DFT results

formula & symmetry & system & method & remark & result & lab value \\
\hline
TlBBr3 & P21/c & - & r2SCAN+rVV10 & - & average volume per atom 27.1 A^3/atom & - \\
CaLa$_5$Te$_8$ & I$\bar{4}$ & - & r2SCAN+rVV10 & - & nearest-neighbour bond length d(Ca–Te) 3.20 Å; nearest-neighbour bond length d(La–Te) 3.25 Å & - \\
RuCo$_2$IrRh$_2$Al$_6$ & Pmm2 & Pmm2 order with 33% unlike pairs & GGA-PBEsol & - & average volume per atom 12.6 A^3/atom & - \\
SrMgAg (100) surface & P4/nmm & 6.8 Å film & GGA-PBEsol & - & work function Φ 3.05 eV & - \\
Hf3NiPd2GaAl2 & Amm2 & - & r²SCAN & - & resistivity × MFP, worst axis 257 ×10⁻¹⁶ Ω m² & - \\
SrBi & P4/mmm & - & r2SCAN+rVV10 & - & V$_{zz}$(Sr) 4.13 ×10²¹ V/m²; Sr quadrupolar asymmetry parameter η$_Q$ 0.00; absolute value of the nuclear quadrupole coupling constant of strontium 30.5 MHz; frequency of the uppermost Sr NQR line 5.08 MHz; V$_{zz}$(Bi) 77.0 ×10²¹ V/m²; Bi quadrupolar asymmetry parameter η$_Q$ 0.00 & - \\
Ta$_3$Sb(PO$_4$)$_6$ & R3 & mobile electrons & HSE06 + spin-orbit coupling & The electrons are so heavy that they may hop rather than move in bands, which the calculation assumes & peak thermoelectric power factor per relaxation time at 300 K 5.3 ×10¹⁰ W/(m K² s); peak thermoelectric power factor per relaxation time at 600 K 4.8 ×10¹⁰ W/(m K² s); peak thermoelectric power factor per relaxation time at 900 K 4.0 ×10¹⁰ W/(m K² s) & - \\
Pnma Ni2Si(100) on P21 HfZrO4(001) [ferroelectric hafnia (100)] & - & - & r2SCAN+rVV10 & - & shortest nearest-neighbour distance across the interface 1.90 Å; interfacial dipole energy -0.16 eV & - \\
Sr3PuO6 & R-3 & - & r²SCAN & - & total m$_s$ (with SOC) 0.93 μB per formula unit & - \\
rock-salt cadmium(II) selenide & - & - & optB88-vdW & - & density of states N(E) averaged over approximately E$_F$ ± 0.2 eV 0.353 states/eV per atom; ⟨v$_F$⟩ 3.876 10⁵ m/s & - \\
In$_2$HfBr$_2$I$_4$ & C2/m & -1.5% biaxial strain in the (100) plane & LAK & - & computed E$_{gap}$ 2.33 eV & - \\
Sc4NiZn2Ga & R-3m & - & r²SCAN & - & CIELAB lightness L* 73; redness (a*) 2; colour coordinate b* 0.00; C* (CIELAB color) 2 & - \\
La$_3$SiO$_2$N$_3$ & Fmm2 & - & r²SCAN & - & optical permittivity ε$_{opt}$ 6.33; ε$_{ion}$ 50.6; index of refraction 2.52; birefringence Δn 0.034; reflectance in the transparent region below the gap 0.186; high-frequency polarizability α$_∞$ 19.7 Å³ per formula unit & - \\
Cs3ScTa2O8 & P-3m1 & - & HSE & - & computed E$_{gap}$ 6.07 eV & - \\
C$_2$S$_2$Cl$_4$ & P2$_1$/c & - & r2SCAN+rVV10 & - & elastic constant C$_{44}$ 6.6 GPa; elastic constant C$_{55}$ 10.9 GPa; elastic constant C$_{66}$ 8.7 GPa; elastic constant C$_{15}$ 3.3 GPa; elastic constant C$_{25}$ 2.0 GPa; elastic constant C$_{35}$ 0.0 GPa & - \\
schafarzikite-type zinc antimonite & - & - & HSE & - & computed E$_{gap}$ 3.63 eV & - \\
rubidium indium molybdate & Pnma & - & r²SCAN & - & convex hull distance ΔE$_{hull}$ 0.0 meV atom⁻¹; cohesive energy of the solid 5.24 eV atom⁻¹; density 4.31 g/cc & - \\
LaCu$_2$SiAs & I4mm & - & GGA-PBEsol & - & lowest zone-center optical phonon frequency (negative if imaginary) -43.46 cm⁻¹ & - \\
YPt$_5$Ge$_2$ & Immm & - & r²SCAN & - & density of electronic states at ε$_F$ 0.49 per eV per atom & - \\
LiAgSb$_2$Se$_4$ & P2/m & - & r2SCAN shifted to the HSE06 gap & - & computed excess of the optical onset over the energy gap 0.77 eV; direct optical absorption onset E$_{onset}$ at 10 μm⁻¹ 1.55 eV; α$_{dir}$(589 nm) 36 per μm; ideal PCE at 0.5 μm absorber thickness (direct transitions only) 4.4 % & - \\
V(CO3)2 & P21/c & - & r2SCAN+U & - & magnetic moment 0.11 μB/atom & - \\
AuSbSe$_3$ & C2/m & - & r2SCAN+rVV10 & - & average Bader volume per Au atom 22.1 Å³; average Bader volume per Sb atom 21.8 Å³; average Bader volume per Se atom 30.2 Å³ & - \\
MgHg2ZnS4 & R3m & - & r²SCAN & - & computed E$_{gap}$ 0.96 eV & - \\
KTmCl$_4$ & C2/c & - & r2SCAN+rVV10 & - & n(K 3p) per atom summed over filled states 6.0; occupied K 3p band centre relative to the VBM -11.03 eV; n(Tm 5d) per atom summed over filled states 1.7; n(Cl 3p) per atom summed over filled states 5.5; occupied Cl 3p band centre relative to the VBM -1.13 eV & - \\
C$_{13}$H$_{12}$ClNO & P2$_1$ & - & r2SCAN+rVV10 & - & convex hull distance ΔE$_{hull}$ 159 meV atom⁻¹; cohesive energy of the solid 5.08 eV atom⁻¹; density 1.47 g/cc & - \\
CsAuCl$_3$(001)/Cu$_2$ZnSnS$_4$(001) interface & - & - & r2SCAN+rVV10 & - & separation work 0.431 J m⁻²; shortest nearest-neighbour distance across the interface 2.31 Å & - \\
CsPbPSe$_4$ & P2$_1$/m & - & r2SCAN+rVV10 & - & n(Se 4p) per atom summed over filled states 4.6; occupied Se 4p band centre relative to the VBM -1.91 eV & - \\
CaAgAs & Pnma & at 300 K & r²SCAN & - & frequency at which the normalised accumulated lattice thermal conductivity reaches 50% 37 cm⁻¹; frequency at which the normalised accumulated lattice thermal conductivity reaches 90% 151 cm⁻¹ & - \\
YAg(110)/HfS$_2$(0001) interface & - & - & r2SCAN+rVV10 & this method failed a lab check: work of separation & separation work 1.55 J m⁻² & - \\
Cd$_{4}$Mg$_{2}$SSe$_{4}$Te & C2/m & - & LC-ωPBE & doubtful & computed E$_{gap}$ 4.73 eV & - \\
sellaite (magnesium difluoride) & - & - & diffusion Monte Carlo on cohesion (with LDA's fixed nodes) & - & E$_{coh}$ (DMC) 4.97 eV atom⁻¹ & cohesive energy = 1471 kJ/mol (atomization energy of the solid) \\
Ti$_4$Ir$_3$ & R$\bar{3}$ & - & GGA-PBEsol & - & density 12.48 g/cc; avg. NN distance r$_{NN}$ 2.655 Å; lattice parameter a 11.53 Å; c 5.332 Å; average distance from the Ir site to its 14 nearest neighbors 2.845 Å & - \\